Q: What does r²SCAN with HSE06 band edges give for Li replacing Sr in SrWON₂ (P1, No. 1) (1a site (0.74, 0.77, 0.75), in equilibrium with the host's decomposition products)?
A: The formation energy with Fermi level in mid gap is 2.90 eV.

Q: What does r²SCAN with HSE06 band edges give for the Mg self-interstitial in CaTi2O4-type MgAl₂O₄ (growth conditions most conducive to defect formation) (remark: further charges may be stable)?
A: The formation energy with Fermi level in mid gap is 4.80 eV.

Task: estimate the DFT (r2SCAN) result for MgTiPtGa (F4̄3m, No. 216).
Answer: electrons per atom (filled shells, Ga 4p) 2.9 and band centre from the Fermi level (filled shells, Ga 4p) -3.55 eV

Task: estimate the DFT (r2SCAN) result for Hf4C3N (R-3m).
Answer: interband ε2 (3 eV) 9.5 and interband ε2 (5 eV) 8.2